Computed values

Calculations on monoclinic gold trichloride (AuCl$_3$) (space group P2$_1$/c, no. 14) ((001) plane strained biaxially by -1%) with rev-vdW-DF2 yield a harmonic mean of the directional hole effective masses of 1.726 mₑ, a strain energy of 0.440 meV per atom and an avg. in-plane stress (+ = tension) of -0.162 GPa.
Calculations on Bi4SSe5 (space group C2/m) with r2SCAN (remark: doubtful) yield a harmonic mean of the directional hole effective masses of 0.614 mₑ.
With r2SCAN, we obtain for Na₂TlAsSe₄ (space group I-42m) (remark: doubtful) a harmonic mean of the directional hole effective masses of 0.821 mₑ.
Calculations on tetragonal ordered Ga$_{0.2}$Al$_{0.8}$P$_{0.8}$As$_{0.2}$ (space group I-4, no. 82) with r2SCAN yield a harmonic mean of the directional hole effective masses of 0.320 mₑ, a G$_H$ of 51.75 GPa, a Young's modulus (Voigt–Reuss–Hill average) of 129.7 GPa, an elastic stiffness c11 of 146.3 GPa and an elastic stiffness c12 of 52.94 GPa.